Calculated properties

NbCo3Ga2 (space group P4/mmm, No. 123) / r²SCAN / permittivity at 633 nm (ε1): 3.0 / permittivity at 633 nm (ε2): 18
Au6Zn2In (space group C2/m, No. 12) / r²SCAN / permittivity at 633 nm (ε1): -16 / permittivity at 633 nm (ε2): 16
Sc3Fe7B2 (space group R-3m, No. 166) / r²SCAN / permittivity at 633 nm (ε1): -3.5 / permittivity at 633 nm (ε2): 21
BaNi4In6 (space group I-42m, No. 121) / r²SCAN / permittivity at 633 nm (ε1): 2.0 / permittivity at 633 nm (ε2): 28
Ni9SiSb2 (space group P4/mmm, No. 123) / r²SCAN / permittivity at 633 nm (ε1): -12 / permittivity at 633 nm (ε2): 23
VNiPt (space group Pmmn, No. 59) / r²SCAN / permittivity at 633 nm (ε1): 7.9 / permittivity at 633 nm (ε2): 36
YPd4In2Al (space group R-3m) / r²SCAN / permittivity at 633 nm (ε1): -8.1 / permittivity at 633 nm (ε2): 8.3
SrNi3Rh4O12 (space group Im-3, No. 204) / r2SCAN+U / permittivity at 633 nm (ε1): 8.0 / permittivity at 633 nm (ε2): 6.3
Zr3BiTe (space group P2_1/m, No. 11) / r2SCAN+rVV10 / permittivity at 633 nm (ε1): 1.5 / permittivity at 633 nm (ε2): 17
Co2RhSe6 (space group C2/m) / r²SCAN / permittivity at 633 nm (ε1): 12 / permittivity at 633 nm (ε2): 25
TaCoAl2 (space group P4/mmm, No. 123) / r²SCAN / permittivity at 633 nm (ε1): 0.40 / permittivity at 633 nm (ε2): 19
Nb4GeC3 (space group P6_3/mmc, No. 194) / r²SCAN / permittivity at 633 nm (ε1): -2.4 / permittivity at 633 nm (ε2): 27
Nb3Au (space group Cmmm, No. 65) / r²SCAN / permittivity at 633 nm (ε1): -10 / permittivity at 633 nm (ε2): 25
Mo2NiB2 (space group Immm) / r²SCAN / permittivity at 633 nm (ε1): 5.0 / permittivity at 633 nm (ε2): 28
Y4Ni2Ge4Bi (space group C2/m) / r²SCAN / permittivity at 633 nm (ε1): 2.1 / permittivity at 633 nm (ε2): 19
Zr5Pb3Te (space group P6_3/mcm, No. 193) / r²SCAN / permittivity at 633 nm (ε1): 2.0 / permittivity at 633 nm (ε2): 16